GaPdZr4 (space group #124), (2 1 1) face; r2SCAN; surface energy: 1.7 J m-2
Ga8Cu3Mo2 (space group #220), (1 0 0) face, top layer Mo2Cu, then 4 Ga; r2SCAN; WF: 3.8 eV